Crystal, Space group, System, Functional, Remark, Result
TiNb₄S₈, "P6₃/mmc, No. 194", "double counting: fixed, bands: pbesol, kelvin: 600", "PBEsol+DMFT at 600 K with a fixed double counting, paramagnetic", -, "paramagnet's gap by DMFT 0.0 eV; mass enhancement by DMFT 1.59; electronic heat capacity coefficient γ by DMFT, per formula unit 17.2 mJ/(mol K²); paramagnet's largest lasting local moment along one axis by DMFT 0.56 μB; largest instantaneous local moment along one axis by DMFT 1.67 μB"
Ca₃PdAu₈, "R3m, No. 160", -, r²SCAN, -, permittivity at 633 nm (ε1) -7.0; permittivity at 633 nm (ε2) 9.9
Si₀.₉₅Mg₀.₀₅O₁.₅₁₇N₀.₂₈₉ glass, -, -, r2SCAN+rVV10, a learned potential made the glass; the cells have voids; this method failed its lab check; its conductivities tend to be low, Allen-Feldman thermal conductivity at 300 K 0.957 W/(m K); thermal diffusivity at 300 K 0.545 mm²/s
Zn₂FeV₃O₁₁, "P1̄, No. 2", -, r2SCAN+U, -, largest atomic moment 3.87 μB; magnetisation 0.00 T; lead of parallel spins over the best other order -11 meV per magnetic atom
LaPS4, P21/m, -, r2SCAN+rVV10, -, mean Bader basin volume (La) 21.5 Å³; mean Bader basin volume (P) 9.9 Å³; mean Bader basin volume (S) 29.2 Å³
interface between MoSi₂ and Ga₂AsSb (001), -, -, r2SCAN with HSE06 band edges, this method failed a lab check: a barrier's change between two contacts on one III–V crystal; this method failed a lab check: a barrier's change between two nitrides or other such compounds on Si or Ge, electron barrier 0.22 eV; hole barrier 0.19 eV
CaRhSn2, Cmcm, "(100) surface, ending in CaRhSn2 over CaRhSn2", r²SCAN, -, tensile surface stress averaged over directions 1.6 N/m
Cs₄PoO₅, "I4, No. 79", -, r2SCAN shifted to the HSE06 gap, -, computed onset above band gap 0.30 eV; onset of direct absorption at 10 per μm 3.46 eV; direct absorption at 589 nm 0.00 per μm; efficiency of an ideal solar cell 0.5 μm thick by direct absorption 4.0 %
Pm-3m TiRu(100) on I41/a ZrGeO4(001), -, -, r2SCAN+rVV10, this method failed a lab check: work of separation, work of separation 2.88 J/m²
Pb₄SnS₄Se, "R3̄m, No. 166", -, HSE06, doubtful, hole mass (harmonic mean over directions) 0.123 m_e
2H-WS2, P63/mmc, -, r2SCAN+rVV10, -, field gradient Vzz (W) -17.6 ×10²¹ V/m²; field gradient's asymmetry (W) 0.00; field gradient Vzz (S) -4.83 ×10²¹ V/m²; field gradient's asymmetry (S) 0.00; quadrupole coupling size (S) 8.11 MHz; highest NQR line (S) 4.05 MHz
YCoRu₂C, "P4/mmm, No. 123", -, r²SCAN, -, "electrons per atom (filled shells, C 2p) 3.3; band centre from the Fermi level (filled shells, C 2p) -5.36 eV"
antifluorite K₂Te, -, -, r2SCAN+rVV10, -, rms displacement along one axis at 298 K (K) 0.172 Å; rms displacement along one axis at 298 K (Te) 0.152 Å
Hf₄ON, "P2₁/c, No. 14", -, isotropic Eliashberg theory in r2SCAN, -, superconducting temperature by isotropic Eliashberg theory 0.4 K
InWO₄, "Cmmm, No. 65", -, r2SCAN+U shifted to the HSE06 gap, -, computed onset above band gap 0.35 eV; onset of direct absorption at 10 per μm 4.21 eV; direct absorption at 589 nm 0.00 per μm; efficiency of an ideal solar cell 0.5 μm thick by direct absorption 12.8 %
Sr3Ni2Si3, Cmcm, -, r²SCAN, -, "electrons per atom (filled shells, Ni 3d) 9.0; band centre from the Fermi level (filled shells, Ni 3d) -2.04 eV; electrons per atom (filled shells, Si 3p) 3.5; band centre from the Fermi level (filled shells, Si 3p) -2.49 eV"
YGa₃Al₂N₆, "P4̄m2, No. 115", -, HLE16, -, hole mass (harmonic mean over directions) 1.243 m_e
SrZn2Al, Pnma, -, r²SCAN, -, interband ε2 (3 eV) 13; interband ε2 (5 eV) 4.3
BiInS₂, "I4̄2d, No. 122", -, "r2SCAN+rVV10, with independent particles", -, film's extinction coefficient k at 193 nm 1.36; film's refractive index n at 193 nm 1.77
AgHIBr, R3m, -, HSE06, -, computed band gap 3.02 eV
6H-perovskite Ba₃MgSb₂O₉, -, (112̄0)-oriented surface, the study of adsorption in HSE06 (starting from r2SCAN's structures), at this coverage, adsorption energy of H by HSE06 0.35 eV
CsNb4Br11, Pmma, "Te on Br's site, site 4j at 0.09 0.5 0.22", r2SCAN+rVV10 with HSE06 band edges, -, emission width at 300 K (hole capture at charge -1) 0.29 eV
IrCoNi₂Al₄, "Cm, No. 8", -, r²SCAN, -, energy of formation -0.75 eV per atom
AcRhSbO, P4/nmm, -, r²SCAN, -, interband ε2 (0.5 eV) 7.2; interband ε2 (0.75 eV) 7.6; interband ε2 (1 eV) 7.7; interband ε2 (1.25 eV) 3.1; interband ε2 (1.5 eV) 2.5; interband ε2 (2 eV) 13
AuO, C2/c, -, r²SCAN, -, mean phonon frequency (Au) 130 cm-1; mean phonon frequency (O) 481 cm-1
Ca₃CuIn₃Sn₂, "P6̄2m, No. 189", -, r²SCAN, -, states at the Fermi level per eV per atom of its element (Ca 3d) 0.17; states at the Fermi level per eV per atom of its element (Cu 3d) 0.067; states at the Fermi level per eV per atom of its element (In 5s) 0.073; states at the Fermi level per eV per atom of its element (In 5p) 0.20; states at the Fermi level per eV per atom of its element (Sn 5s) 0.027; states at the Fermi level per eV per atom of its element (Sn 5p) 0.24
NiIr₃, "C2/m, No. 12", -, r2SCAN + SOC, -, spin magnetisation 0.22 T
MgAl₂O₄ spinel, -, vacancy on the oxygen sublattice, DD-RSH-CAM, further charges may be stable, emission width at 300 K (hole capture at charge +1) 0.86 eV
CeHICl, "P3̄m1, No. 164", -, r2SCAN+rVV10, -, site moments (Ce) 0.94 μB
CsEuF3, Pm-3m, 151Eu Mössbauer spectrum, r²SCAN, -, isomer shift against EuF3 (Eu) -14.1 mm/s; quadrupole coupling (Eu) 0.00 mm/s
DyPSe₃S, "P1̄, No. 2", hydrogen interstitial defect, r2SCAN+rVV10 with HSE06 band edges, further charges may be stable, zero phonon line (hole capture at charge -1) 1.48 eV; relaxation energy (hole capture at charge -1) 0.64 eV; emission peak if radiative (hole capture at charge -1) 0.84 eV; emission width at 300 K (hole capture at charge -1) 0.44 eV
Rb₂PdO₂, "Immm, No. 71", "(010)-oriented surface, 9.2 Å thick film", HSE12s, -, computed band gap 1.47 eV